vdW-DF-C09 predicts that NiSb2Te4 in R-3m, no. 166 has a volume of the unit cell (hexagonal axes) of 576.6 Å³ and a number of atoms in the cell of 21.

PET-OMat-S (machine-learned potential) predicts that Mn3PrC2 in P6/mmm, no. 191 has a unit cell volume of 67.84 Å³, a number of formula units Z of 1 and a volume per atom of 11.31 Å³.

rSCAN predicts that Ni2RhNb in P4/mmm, no. 123 has a unit cell volume (4 atoms) of 51.47 Å³.

r2SCAN+U gives OsRuTiO6 in P42nm, no. 102 a unit cell volume of 191.7 Å³ and a number of formula units Z of 2.

PBEsol gives AlCo2Ta2 in P4/mbm, no. 127 a unit cell volume (10 atoms) of 140.6 Å³.

r2SCAN gives TaFe4Hg in F-43m a unit cell volume (24 atoms) of 330.6 Å³.

PET-MAD-S 1.6 (machine-learned potential) gives Al3Ga4N3As4 in R3m, no. 160 a cell volume (hexagonal axes, Z = 3) of 729.3 Å³.

r2SCAN gives TaCaN2 in Fd-3m, no. 227 a volume of the conventional unit cell (Z = 16) of 768.0 Å³.

HSE06+D3 gives BeCd3Se4 in I-42m, no. 121 a cell volume V (16 atoms) of 388.5 Å³.

r2SCAN predicts that Sn5PbPt3 in P4/nmm, no. 129 has a unit cell volume of 417.1 Å³, a number of atoms in the cell of 18 and a volume per atom of 23.17 Å³.

PBEsol gives Ta2CN in Imm2, no. 44 a conventional cell volume (16 atoms) of 174.9 Å³ and a volume per atom of 10.93 Å³.

PBEsol predicts that Cu2Cd4S5O in C2/m, no. 12 has a unit-cell volume of 425.9 Å³, a number of formula units Z of 2 and a volume per atom of 17.74 Å³.

HSE06+D3 gives C3H3IN2O3 in P21/m, no. 11 a cell volume V (Z = 2) of 322.4 Å³ and a volume per atom of 13.43 Å³.

r2SCANh gives ZnHgSi2As3P in P1, no. 1 a unit cell volume of 174.9 Å³, a number of formula units Z of 1 and a volume per atom of 21.86 Å³.

r2SCAN gives Ru2LuSi2 in I4/mmm, no. 139 a cell volume V (Z = 2) of 162.0 Å³ and a volume per atom of 16.20 Å³.

r2SCAN gives Co5MnHf6 in Cmmm, no. 65 a volume of the unit cell of 379.2 Å³ and a number of formula units Z of 2.

PBE predicts that quaternary Heusler VMnCoAl in F-43m has a unit cell volume (Z = 4) of 188.4 Å³ and a volume per atom of 11.78 Å³.

PBEsol predicts that Zn5HgS6 in C222, no. 21 has a volume of the conventional unit cell (24 atoms) of 482.9 Å³.

r2SCAN+rVV10 predicts that D0a Ni3Nb has a volume of the unit cell of 95.42 Å³ and a number of atoms in the cell of 8.

PBE+U gives Co2Ru2O7 in Fd-3m a unit-cell volume (88 atoms) of 965.4 Å³.

LDA predicts that kagome SnFe in P6/mmm, no. 191 (remark: not the ground state) has a volume of the unit cell (6 atoms) of 100.5 Å³ and a volume per atom of 16.76 Å³.

rev-vdW-DF2 predicts that Hf2STe3 in P-3m1 has a unit cell volume of 345.9 Å³ and a number of formula units Z of 2.

r2SCAN+U gives infinite-layer NiLaO2 a volume of the unit cell of 53.00 Å³ and a number of atoms in the cell of 4.

r2SCAN predicts that Li2Au4Y in I4/mmm, no. 139 has a unit cell volume of 255.1 Å³ and a number of atoms in the cell of 14.

PBEsol gives SrAg2O2 in I41/amd a cell volume (20 atoms) of 327.9 Å³.

PET-OMat-S (machine-learned potential) predicts that MnKSe2 in I-4m2, no. 119 has a conventional cell volume of 215.6 Å³ and a number of formula units Z of 2.

MACE-MPA-0+D3(BJ) (machine-learned potential) predicts that Y2H2ClI3 in P3m1, no. 156 has a unit cell volume of 194.0 Å³ and a number of atoms in the cell of 8.

r2SCAN+U+rVV10 predicts that CuO in R-3c has a volume of the unit cell (hexagonal axes) of 457.6 Å³ and a number of formula units Z of 18.

PET-MAD-S 1.6+D3(BJ) (machine-learned potential) gives ZnCs2H4 in I4/mmm, no. 139 a conventional cell volume of 243.1 Å³ and a number of atoms in the cell of 14.

RPBE gives BiCuF4 in Cmmm, no. 65 (remark: doubtful: it relaxed to a cell whose proportions differ from the given one's by over 8%) a cell volume of 200.8 Å³, a number of formula units Z of 2 and a volume per atom of 16.74 Å³.

LDA gives 1T-TiSe2 a conventional cell volume of 59.20 Å³ and a number of formula units Z of 1.

r2SCAN gives Sn2AgRh2 in P4/mbm, no. 127 a cell volume of 176.5 Å³, a number of atoms in the cell of 10 and a volume per atom of 17.65 Å³.